WMoSSe3 [Cm] by PBE+D3(BJ) -> cell volume V 229.9 Å³, number of formula units Z 2, volume per atom 19.16 Å³
intermetallic KCo2In9 [P6/mmm] by DFT-r2SCAN -> cell volume V (Z = 1) 280.7 Å³
BaCaHf2O6 [P4/mmm] by DFT (LDA) -> cell volume V (10 atoms) 135.1 Å³
Cs2BaSiO4 [C2/m] by DFT (LDA) -> cell volume V (Z = 4) 614.4 Å³
CaPb2Te3 (calcium lead telluride) [Immm] by DFT-r2SCAN -> cell volume V 411.2 Å³, number of formula units Z 2, volume per atom 34.26 Å³
intermetallic TiMo [Cmmm] by PET-OMat-S (machine-learned potential) -> cell volume V (4 atoms) 63.78 Å³
Ba2GeO4 [Pnma] by DFT-HSE06 -> cell volume V 477.2 Å³, number of formula units Z 4
SrYb2(PO4)2·2H2O [C2/m] by DFT-r2SCAN -> cell volume V (38 atoms) 432.4 Å³
RbAlS2 (rubidium aluminum sulfide) [C2/c] by DFT-HSE06 -> cell volume V (Z = 4) 468.3 Å³
FeMoO3 (iron molybdenum oxide) [P-1] by r²SCAN+U -> cell volume V (Z = 2) 113.4 Å³
AgIO3 [P21/c] by DFT-r2SCAN -> cell volume V 317.2 Å³, number of atoms in the cell 20
Ni2Sn [P63/mmc] by LAK -> cell volume V (6 atoms) 85.63 Å³
YCoH3 (yttrium cobalt hydride) [Cmcm] by DFT-PBE -> cell volume V 185.2 Å³, number of formula units Z 4
In2Ga3AlAs6 (indium gallium aluminum arsenide) [P-4m2] by SG4 -> cell volume V (Z = 1) 292.3 Å³, volume per atom 24.36 Å³
In4PbGe3Te4 [Pm] by BEEF-vdW -> cell volume V 432.7 Å³, number of formula units Z 1
Co3B7O13Br [Cc] by DFT-r2SCAN -> cell volume V (Z = 4) 884.2 Å³
half-Heusler LiZnAs by DFT-PBEsol -> cell volume V 204.4 Å³, number of atoms in the cell 12
intermetallic MgAuPdZn [F-43m] by DFT-PBEsol -> cell volume V (Z = 4) 244.8 Å³
Mg3Zn3Te5Se [Cm] by rVV10 -> cell volume V 731.3 Å³, number of atoms in the cell 24
Ta2MoC2 (tantalum molybdenum carbide) [I4/mmm] by DFT-r2SCAN -> cell volume V (30 atoms) 363.0 Å³
intermetallic MoAl3 [Fmmm] by DFT-HSE06 -> cell volume V (Z = 4) 237.3 Å³
intermetallic LaTiPt2Ga [I-4m2] by vdW-DF-cx -> cell volume V 196.9 Å³, number of formula units Z 2, volume per atom 19.69 Å³
TbZrSb [I4/mmm] by r²SCAN+rVV10 -> cell volume V (12 atoms) 301.6 Å³, volume per atom 25.13 Å³
CaSnZn2O4 (calcium tin zinc oxide) [C2/m] by SevenNet-l3i5 (machine-learned potential) -> cell volume V 205.5 Å³, number of formula units Z 2